PBEsol+SOC run on Y2Ir2Cu [Immm] finished: superconducting energy gap = 0.17 meV, relative spread of the superconducting gap = 68 %, London penetration depth λL = 69 nm, coherence length = 290 nm, phonon-enhanced Sommerfeld coefficient = 13 mJ/(K² mol of formula units), spin-summed Fermi-level DOS = 0.72 per eV per atom
DFT-r2SCAN run on Al1 Nb2 Ru4 Ti1 [R3̄m] finished: lattice constant a = 4.368 angstrom, length of lattice vector c = 21.53 angstrom, mass density = 9.314 g/cm3, mean nearest-neighbour (NN) spacing = 2.669 angstrom
r²SCAN+rVV10 run on Bi2 La4 Sb1 [I4̄2d] finished: E_f = -1.2 eV/atom
DFT-r2SCAN run on Ca3 Pd2 Sn7 [Cmmm] finished: Fermi-level DOS projected onto Ca 3d orbitals (per eV per Ca atom) = 0.29, Fermi-level DOS projected onto Pd 4d orbitals (per eV per Pd atom) = 0.20, Fermi-level DOS projected onto Sn 5s orbitals (per eV per Sn atom) = 0.077, Fermi-level DOS projected onto Sn 5p orbitals (per eV per Sn atom) = 0.40
DFT-r2SCAN run on Y4CoAg [F-43m] finished: interband ε2 at 3 eV = 11, interband ε2 at 5 eV = 4.5
r²SCAN with HSE06 band edges run on HfO2 [Pca21], interstitial F finished: trap level Et − Ev (+/-) = 1.58 eV, trap depth Ec − Et (+/-) = 4.51 eV
HSE06+SOC run on Ba1 O6 Ta2 [P3̄1m], electron transport (remark: The electrons are so heavy that they may hop rather than move in bands, which the calculation assumes) finished: absolute Seebeck coefficient S(T = 300 K) at doping level N = 1e+18 cm⁻³ = -805 uV/K, absolute Seebeck coefficient S(T = 300 K) at doping level N = 1e+19 cm⁻³ = -607 uV/K, absolute Seebeck coefficient S(T = 300 K) at doping level N = 1e+20 cm⁻³ = -410 uV/K, absolute Seebeck coefficient S(T = 300 K) at doping level N = 1e+21 cm⁻³ = -218 uV/K
DFT-PBEsol run on Al4 Ru3 Zn1 [Pmmm] finished: DOS within ~0.2 eV of EF = 0.333 states/eV per atom, Hill shear modulus = 77.73 GPa, Young's modulus (Voigt–Reuss–Hill average) = 204.4 GPa, νH = 0.315, longitudinal acoustic velocity (polycrystalline average) = 6.238 km/s, polycrystalline transverse sound velocity = 3.243 km/s
DFT-r2SCAN run on Bi1 Na4 O8 Y3 [R3̄m] finished: in-plane (ab) hole effective mass = 1.3 mₑ, c-axis hole mass mh,c = 19 mₑ
DFT-r2SCAN run on SrAg2GeS4 [I222] finished: largest linear electro-optic coefficient = 3.56 pm/V, largest product of the cubed refractive index and the Pockels coefficient = 52.2 pm/V, highest n³r normalized by the relative permittivity in the field direction = 3.61 pm/V
r²SCAN+rVV10 run on Ca2Sc2Bi2S [I4/mmm] finished: Drude plasma frequency = 2.38 eV, square root of the mean-square Fermi velocity = 2.86 ×10⁵ m/s, product of electrical resistivity ρ and carrier mean free path λ = 27.2 ×10⁻¹⁶ Ω m², smallest principal plasma frequency = 1.21 eV, maximum plasma frequency = 2.79 eV, ρ0λ along the best axis = 20.3 ×10⁻¹⁶ Ω m²
DFT-r2SCAN run on Mg3 O6 Se1 [R3̄], at 300 kelvin finished: cubic force at classical thermal amplitudes (% of harmonic) = 11, percent of heat-carrying phonon scattering due to four-phonon processes = 4, wave-like tunneling share of κL in percent = 5
r²SCAN+rVV10 run on AuCl5 [Cmcm] finished: energy separation ΔE to the next valence band = 0.00 eV
DFT-r2SCAN run on P1 Sb3 Zr5 [P6₃/mcm] finished: modulus of rigidity = 60.1 GPa, modulus of elasticity in tension = 154 GPa, Poisson ratio = 0.28, mass density = 7.49 g/cm3, K = 116 GPa, universal anisotropy = 0.20
DFT-r2SCAN run on NiAu2Te2 [Ibam] finished: principal EFG component Vzz at the Ni site = -2.68 ×10²¹ V/m², asymmetry parameter of the electric field gradient at Ni = 0.07, modulus of the nickel nuclear quadrupole coupling e²Qq/h = 10.5 MHz, highest-frequency Ni NQR line = 5.25 MHz, principal EFG component Vzz at the Te site = -6.51 ×10²¹ V/m²
DFT-r2SCAN run on KNaCu2Se2 [P-3m1], -1% biaxial strain in the (0001) plane finished: cell volume per atom = 22 Å^3/atom
DFT-r2SCAN run on Ag6 Au5 Sb1 [C2/m] finished: E_f = 0.0 eV/atom
DFT-HSE06 run on Ba4 Co1 Cu1 O6 [C2/m] finished: ω_max(Γ) of the simulation cell = 628.5 cm^-1, maximum atom-resolved spin moment = 1.796 μB
r²SCAN with HSE06 band edges run on In1 Nb1 O4 [C2/m], Ni_Nb center (remark: further charges may be stable) finished: zero-phonon energy for electron capture at a centre of charge -1 = 2.89 eV, dFC (electron capture, initial charge state -1) = 1.02 eV, ⟨ħω⟩ (e⁻ capture, initial q = -1) = 66 meV, lower limit on the Huang–Rhys factor for electron capture by a center of charge -1 = 15.5, classical barrier height Eb for radiationless electron capture at defect charge -1 = 0.85 eV, luminescence peak if a centre of charge -1 captures an electron radiatively = 1.87 eV
HSE06+SOC run on BiIn2S4 [Imma] finished: thermopower S (undoped, a direction, 300 K) = -1 uV/K, thermopower S (undoped, a direction, 600 K) = -3 uV/K, thermopower S (undoped, a direction, 900 K) = -6 uV/K, Seebeck tensor component Sbb at room temperature without doping = -8 uV/K, Seebeck tensor component Sbb at 600 K without doping = -15 uV/K, Seebeck tensor component Sbb at 900 K without doping = -19 uV/K
DFT-r2SCAN run on Al1 Fe5 Ga2 [I4/mmm] finished: worst-axis resistivity scaling figure of merit ρ0 × λ = 14.1 ×10⁻¹⁶ Ω m², transport spin polarisation = 83 %
r²SCAN+rVV10 run on Am2 Br6 K1 [P3̄1m] finished: density of states at the Fermi energy including spin-orbit interaction = 1.53 per eV per atom
DFT-r2SCAN run on Lu2 Mg2 Zr1 [I4/mmm] finished: cell volume per atom = 25 Å^3/atom
DFT-r2SCAN run on Fe1 Pd1 Sb2 Ti2 [I4̄2d] finished: average phonon frequency = 188 cm^-1, Debye temperature ΘD based on the mean phonon frequency ⟨ω⟩ = 361 K, widest phononic band gap = 0 cm^-1, energy of zero-point lattice vibrations = 35.0 meV per atom, specific isochoric heat capacity cv at T = 298 K = 0.277 kJ/(kg K)